Crystal	Symmetry	Case	Theory	Remark	Result
AcKO8S2	P-1, No. 2	-	r2SCAN	-	m*_DOS (electrons) 0.52 m0; effective DOS Nc (T = 300 K) 9.3e+18 cm⁻³; splitting between the lowest and second-lowest conduction bands 0.47 eV; valence-band hole effective mass 13 m0; hole DOS mass mdh 13 m0; Nv at 300 K 1.1e+21 cm⁻³
La2YFe3Si6	C2/m	+1.12% shear strain between [100] and [010]	r2SCAN	-	lowest optical-branch frequency at the BZ center (negative for an imaginary mode) 103.3 1/cm
K2Co(CO3)2·4H2O	P21/c	at 300 K	r²SCAN+U+rVV10	-	median group speed of heat-conducting phonon modes 1.9 km s⁻¹
amorphous In0.88Si0.06Zn0.06Ox	-	-	r²SCAN+rVV10	a learned potential made the glass	Cahill-Pohl minimum thermal conductivity at 300 K 0.91 W/(m·K); Cahill-Pohl minimum thermal conductivity at high temperature 1.0 W/(m·K); longitudinal speed of sound 5.14 km s⁻¹; transverse elastic wave velocity 2.55 km s⁻¹
BaCu2P4	Fddd, No. 70	mobile electrons	HSE06+SOC	-	thermoelectric power at 900 K and a carrier density of 1e+18 cm⁻³ -3 uV/K; thermoelectric power at 900 K and a carrier density of 1e+19 cm⁻³ -6 uV/K; thermoelectric power at 900 K and a carrier density of 1e+20 cm⁻³ -30 uV/K; thermoelectric power at 900 K and a carrier density of 1e+21 cm⁻³ -66 uV/K
ClHSc	R-3m, No. 166	-	r²SCAN+rVV10	-	average volume per atom 15 Å3/atom
Mg3O4V	Cmmm, No. 65	absolute temperature 600 K	r²SCAN+U	-	force from third-order IFCs as % of that from second-order IFCs at classical thermal displacements 19; Γ_4ph as a percentage of Γ_total for heat-carrying phonons 14; percent of lattice heat conduction due to interband phonon tunneling 5
ordered BeGeAs1.5P0.5	C2, No. 5	point defect Li_Be, growth conditions most conducive to defect formation	r²SCAN with HSE06 band edges	-	formation energy at the VBM for charge state 0 1.36 eV; formation energy at the VBM for charge state -1 1.40 eV
Au3Ba8Si43	R32, No. 155	-	r2SCAN	-	Fermi-level density of states g(EF) in the presence of SOC 0.37 per eV per atom
disilver trioxide	Fdd2, No. 43	point defect Se_Ag, 12.5% Se doping	HSE06	-	calculated widest DOS gap near the Fermi level EF 0.772 eV; calculated highest occupied to lowest unoccupied eigenvalue gap 0.000 eV
TiMo2	Fd-3m	-	optB88-vdW	-	lowest optical-branch frequency at the BZ center (negative for an imaginary mode) 147.6 1/cm
Ti(TeO3)2	P21	-	r²SCAN+rVV10	-	mass per unit volume 5.28 g cm⁻³; energy relative to the most stable decomposition products 28 meV per atom; cohesive energy 4.87 eV/atom